First-principles data

| compound | space group | system | method | remark | result |
|---|---|---|---|---|---|
| In2Ga6N7Sb | No. 6 | O_N (site 5 of 7), site fraction 1/14 | SG4 | - | density of states within about 0.4 eV of the Fermi level 0.101 states/eV per atom |
| Pd6Sn2Ge | No. 62 | - | r²SCAN | - | shear modulus 21 GPa; Young's modulus 60 GPa |
| Mg4W2O9(100) surface | No. 15 | top layer Mg2O, then 2 O and W2O2, from the bulk band edges | HSE06 | - | surface ionization energy 3.13 eV |
| GeBi2Te4/PtSTe vdW heterojunction | - | - | r2SCAN+rVV10 | - | binding energy 14.9 meV/Å²; spacing 3.70 Å; interface dipole 0.0861 eV |
| Rb2TeSe2 | No. 36 | - | r2SCAN+rVV10 | - | highest mode slope -0.1 cm-1/GPa; highest mode Gruneisen parameter -0.01; least Gruneisen parameter of modes from 50 cm-1 -0.81; bulk modulus 18 GPa |
| SmPd2Ge | No. 62 | - | r²SCAN | - | shear modulus 40 GPa; Young's modulus 109 GPa |
| AgBSe2 | No. 122 | As_Se | r2SCAN with HSE06 band edges | - | zero phonon line (electron capture at charge 0) 1.67 eV; relaxation energy (electron capture at charge 0) 0.13 eV; mean phonon energy (electron capture at charge 0) 43 meV; classical barrier to nonradiative capture (electron capture at charge 0) 4.62 eV; emission peak if radiative (electron capture at charge 0) 1.54 eV; emission width at 300 K (electron capture at charge 0) 0.21 eV |
| Hf2CuAu | P4mm | - | r²SCAN | - | nearest neighbours (Cu–Au) 2.78 Å; nearest neighbours (Hf–Cu) 2.78 Å; nearest neighbours (Hf–Au) 2.85 Å |
| h-ZrRuP | - | - | r²SCAN | - | thermal pressure at 300 K (a) 5.7 MPa/K; thermal pressure at 300 K (b) 5.7 MPa/K; thermal pressure at 300 K (c) 5.2 MPa/K |
| Sc4AgZn3 | No. 166 | - | r²SCAN | - | field gradient Vzz (Ag) -0.33 ×10²¹ V/m²; field gradient's asymmetry (Ag) 0.00 |
| LiLa2FeO6 | R-3 | - | optB88-vdW | not the ground state | largest spin moment on one atom 2.264 μB |
| ordered Ba1.5Sr0.5Si | No. 26 | positive charge carriers (holes) | HSE06 with spin–orbit coupling | - | Seebeck coefficient at 600 K (doping 1e+18 per cm³) 550 μV/K; Seebeck coefficient at 600 K (doping 1e+19 per cm³) 410 μV/K; Seebeck coefficient at 600 K (doping 1e+20 per cm³) 230 μV/K; Seebeck coefficient at 600 K (doping 1e+21 per cm³) 111 μV/K |
| CsAg | Fm-3m | - | r²SCAN | - | formation energy 0.17 eV/atom |
| amorphous Cu60Al24Zr16 | - | - | r²SCAN | a learned potential made the glass | density 6.886 g/cm³; formation energy -0.177 eV/atom |
| RuRhCo2Al4 | No. 139 | - | SevenNet-l3i5 (machine-learned potential) | - | bulk modulus 202 GPa |
| TaW5Mo4 | P4/mmm | +1.5% biaxial strain in the (001) plane | r²SCAN | - | reflectance at 589 nm 57.65 %; refractive index at 589 nm 3.758; extinction coefficient at 589 nm 3.586; refractive index at 193 nm 1.178; extinction coefficient at 193 nm 3.276 |
| Ga4NP2As | Cm | +2.4% biaxial strain in the (001) plane | r²SCAN | - | longest distance from P to its first shell of neighbours 2.420 Å; strain normal to the (001) plane -1.773 % |
| K2NaP | No. 194 | - | r2SCAN+rVV10 | - | mean Bader charge (K) 0.70 e; mean Bader charge (Na) 0.75 e; mean Bader charge (P) -2.15 e |
| PdCu2Zn6 | No. 189 | - | r²SCAN | - | bulk modulus 123 GPa |
| V6Si7As5 | No. 35 | - | r²SCAN | - | magnetic moment 0.00 μB/atom |
| Ruddlesden–Popper Cs2SnI2Cl2 | No. 139 | - | HSE06 with spin–orbit coupling | - | undoped Seebeck coefficient with scattering by density of states (900 K) 197 μV/K |
| CsMn4S8 | No. 166 | - | r2SCAN+rVV10 | - | states at the Fermi level 0.29 per eV per atom |
| TaTiWMo5 | No. 107 | - | HSE06 | - | calculated band gap 0.00 eV |
| Fr3(SO4)2 | No. 12 | - | r²SCAN | - | distance to the valence top of the other spin 0.25 eV |